Within PBEsol, Al₂GaPAs₂ (Imm2) (+6.75% shear, axes [100] and [001]) is found to have a mh* (harmonic average over directions) of 0.228 m₀, an energy difference ΔE with respect to the unstrained lattice of 17.26 meV per atom and a τ_shear of 3.725 GPa.
Within r2SCAN, Sc₄Ga₂Ge₃O₁₅ (Cc) (remark: doubtful) is found to have a mh* (harmonic average over directions) of 3.508 m₀.
Within PBEsol, Ga₄AlP₂As₃ (R3m) is found to have a mh* (harmonic average over directions) of 0.146 m₀, an arithmetic mean of the Voigt and Reuss shear moduli of 45.70 GPa, an E_Hill of 114.2 GPa, an elastic stiffness c11 of 145.2 GPa and an elastic stiffness c12 of 45.77 GPa.
GaAl₇N₄P₄ (R3m) was studied in HSE06 (remark: doubtful: the gap is so narrow that the bands may be inverted), where its mh* (harmonic average over directions) equals 0.347 m₀.
Within MGGAC, cadmium aluminum oxide (CdAl₂O₄) (Pnma) (remark: doubtful) is found to have a mh* (harmonic average over directions) of 3.021 m₀.
Within rVV10, ordered MoSe₀.₅Te₁.₅ (P2/m) is found to have a mh* (harmonic average over directions) of 2.131 m₀, an arithmetic mean of the Voigt and Reuss shear moduli of 26.36 GPa, an E_Hill of 65.33 GPa and a ν_VRH of 0.239.
RbInI₂ (C2/c) was studied in PBEsol, where its mh* (harmonic average over directions) equals 0.482 m₀, its arithmetic mean of the Voigt and Reuss shear moduli equals 4.45 GPa, its E_Hill equals 12.00 GPa, its highest Γ-point phonon frequency of the simulation cell equals 97.16 1/cm, its ν_VRH equals 0.347 and its polycrystalline longitudinal sound velocity equals 2.106 km/s.
Within PBEsol, Cs₂MgI₃Br (Immm) (remark: doubtful) is found to have a mh* (harmonic average over directions) of 2.909 m₀.
Within r2SCAN, M'-yttrium orthotantalate (+3.6% shear, axes [010] and [001]) is found to have a mh* (harmonic average over directions) of 1.902 m₀, an energy difference ΔE with respect to the unstrained lattice of 3.275 meV per atom and a τ_shear of 2.368 GPa.
RbKAuSb (Ama2) was studied in PBEsol (remark: doubtful), where its mh* (harmonic average over directions) equals 1.220 m₀.
LiBaBi (P6₃/mmc) was studied in BLYP, where its mh* (harmonic average over directions) equals 0.162 m₀.
K₂Li₂HfS₄ (C2/m) (at the lattice parameters of K₂Li₂HfSe₄) was studied in HISS (remark: doubtful), where its mh* (harmonic average over directions) equals 0.803 m₀.
A two-dimensional crystal of ordered GaSe₀.₇₅S₀.₂₅ (C2/m) (1L) was studied in r2SCAN+D3(BJ) (remark: doubtful), where its mh* (harmonic average over directions) equals 3.008 m₀.
Within r2SCAN-L, ordered Cs₀.₅Rb₁.₅Te (P4̄m2) is found to have a mh* (harmonic average over directions) of 2.326 m₀.
Within r2SCAN+D3(BJ), C₁₈H₄F₄N₄S₄ (P1̄) (at 3 gigapascals) is found to have a mh* (harmonic average over directions) of 1.294 m₀.
Pb₂ZnSn₃S₆ (C2/m) (at the lattice parameters of Pb₂CdSn₃S₆) was studied in r2SCAN, where its mh* (harmonic average over directions) equals 0.300 m₀.
Within HLE16, HgZn4STe4 (I-4) is found to have a mh* (harmonic average over directions) of 0.362 m₀.
Within r2SCAN, Sr₂GeTe₄ (P2₁/m) is found to have a mh* (harmonic average over directions) of 0.374 m₀.
Sn₃Si₂GeN₈ (Cm) was studied in LDA, where its mh* (harmonic average over directions) equals 0.709 m₀.
HfGeSi₂O₈ (Pm) was studied in r2SCAN, where its mh* (harmonic average over directions) equals 1.602 m₀.
K₄LiCuAsSb (Cm) was studied in PBEsol (remark: doubtful), where its mh* (harmonic average over directions) equals 1.648 m₀.
Within r2SCAN, TlYTe₂ (R3m) is found to have a mh* (harmonic average over directions) of 0.251 m₀.
Within r2SCAN, Cd₂SbI (I4̄2d) is found to have a mh* (harmonic average over directions) of 0.665 m₀ and a highest Γ-point phonon frequency of the simulation cell of 196.8 1/cm.
Within mTASK, RbMg₄Sb₃ (P4/mmm) (+1% [001] uniaxial strain) is found to have a mh* (harmonic average over directions) of 0.593 m₀.
MgAs2 (Pna21) was studied in LDA, where its mh* (harmonic average over directions) equals 0.792 m₀.
Within PBEsol+U, TiVSn₂O₈ (Immm) (remark: doubtful) is found to have a mh* (harmonic average over directions) of 2.883 m₀.
C6H3Cl2NO2 (P21/m) (at 4 GPa) was studied in r2SCAN+D3(BJ) (remark: doubtful: two programs disagree under rVV10), where its mh* (harmonic average over directions) equals 3.373 m₀.
Within rVV10, C₅H₅NO₃S (P2₁/c) (at 6 gigapascals) (remark: doubtful) is found to have a mh* (harmonic average over directions) of 4.841 m₀.
Within LDA (VWN), LaSb₂O₄Cl (P4/mmm) is found to have a mh* (harmonic average over directions) of 0.818 m₀.
CsRbHg3Sn2S8 (P1) was studied in PBEsol (remark: doubtful), where its mh* (harmonic average over directions) equals 1.163 m₀.
Within LDA, alpha-sodium monouranate is found to have a mh* (harmonic average over directions) of 3.538 m₀.
Within PBEsol, MgSnSb₂O₈ (C2/m) (remark: doubtful) is found to have a mh* (harmonic average over directions) of 1.126 m₀.